{"compound": "CoFeNi₆", "space_group": "Fm3̄m", "method": "r²SCAN", "bulk elastic modulus [GPa]": 213}
{"compound": "delta-Ni2Al3", "space_group": "P-3m1", "method": "r²SCAN", "bulk elastic modulus [GPa]": 146}
{"compound": "Ag₂Sr₂Zn", "space_group": "C2/m", "method": "GGA-PBEsol", "bulk elastic modulus [GPa]": 40}
{"compound": "GeLaRuSi", "space_group": "P2₁/m", "method": "r²SCAN", "bulk elastic modulus [GPa]": 119}
{"compound": "AuScZr₂", "space_group": "Immm", "method": "r²SCAN", "bulk elastic modulus [GPa]": 95}
{"compound": "CrGeRu₂", "space_group": "Fm3̄m", "method": "r²SCAN", "bulk elastic modulus [GPa]": 252}
{"compound": "Pt₄Si₃TaY₂", "space_group": "P4̄m2", "method": "r²SCAN", "bulk elastic modulus [GPa]": 171}
{"compound": "Ga₂Mn₂Se₅", "space_group": "P3̄m1", "method": "r2SCAN+rVV10", "bulk elastic modulus [GPa]": 42}
{"compound": "Ba₄Bi₂S", "space_group": "C2/m", "method": "GGA-PBEsol", "bulk elastic modulus [GPa]": 27}
{"compound": "Ca₇LaO₃₂SbW₇", "space_group": "P4̄", "method": "r²SCAN", "bulk elastic modulus [GPa]": 86}
{"compound": "Na4NpO4(OH)3·2H2O", "space_group": "P-1", "method": "r²SCAN", "bulk elastic modulus [GPa]": 36}
{"compound": "GaIn3P3Sb", "space_group": "Cm", "method": "GGA-PBEsol", "bulk elastic modulus [GPa]": 59}
{"compound": "Ga₁₂TiY₃", "space_group": "P4/mmm", "method": "r²SCAN", "bulk elastic modulus [GPa]": 78}
{"compound": "FePd2Pt2", "space_group": "I4/mmm", "method": "r²SCAN", "bulk elastic modulus [GPa]": 210}
{"compound": "CuFeO₂", "space_group": "I4̄2d", "method": "r2SCAN+U", "bulk elastic modulus [GPa]": 132, "measured": "CuFeO2 (delafossite): bulk modulus 156 GPa (powder, 3rd-order Birch-Murnaghan fit to 10 GPa, high-pressure XRD)"}
{"compound": "Cr3AlC2", "space_group": "P-6m2", "method": "r²SCAN", "bulk elastic modulus [GPa]": 150}
{"compound": "delta-S₃Y₂", "space_group": "P2₁/m", "method": "r²SCAN", "bulk elastic modulus [GPa]": 71}
{"compound": "Sc2InC", "space_group": "P63/mmc", "method": "r²SCAN", "bulk elastic modulus [GPa]": 90}
{"compound": "Sr2Mg(BO3)2", "space_group": "C2/m", "method": "r²SCAN", "bulk elastic modulus [GPa]": 109}
{"compound": "C₈Mo₃Ti₃V₂", "space_group": "P6₃/mmc", "method": "r²SCAN", "bulk elastic modulus [GPa]": 315}
{"compound": "Cl₆CsHgIn", "space_group": "P312", "method": "PET-MAD-S 1.6 (machine-learned potential)", "bulk elastic modulus [GPa]": 18}
{"compound": "Li₆O₂Te", "space_group": "Fd3̄m", "method": "r²SCAN", "bulk elastic modulus [GPa]": 48}
{"compound": "Mg2Be4Se3Te3", "space_group": "P3m1", "method": "PET-OMat-S (machine-learned potential)", "bulk elastic modulus [GPa]": 51}
{"compound": "RuSn₂", "space_group": "I4/mcm", "method": "PET-MAD-S 1.6 (machine-learned potential)", "bulk elastic modulus [GPa]": 111}